According to r2SCAN, TiCo4Al3 in I4/mmm, No. 139 (at 12 GPa) has a calculated band gap of 0.00 eV.
According to r2SCAN, ZrAu2Zn in Pmmn has a calculated band gap of 0.00 eV.
At the vdW-DF2 level, chalcopyrite CdSiAs2 in I-42d (-1.5% biaxial strain in the (100) plane) shows a calculated band gap of 0.50 eV. Experiment gives unstrained CdSiAs2 (I-42d) a band gap of 1.6 eV.
According to HISS, Ga2NSb in P3m1, No. 156 has a calculated band gap of 0.00 eV.
According to HSE06, Tl2MnF5·H2O in Cmcm, No. 63 has a calculated band gap of 3.38 eV.
According to HSE12, Ru2PtAl3 in P4/mmm, No. 123 (at 5 GPa) has a calculated band gap of 0.00 eV.
According to HSE06, CaZnSn3O8 in P63mc has a calculated band gap of 3.45 eV.
According to r2SCAN+rVV10, TiMoSe2S2 in P3m1, No. 156 has a calculated band gap of 0.00 eV.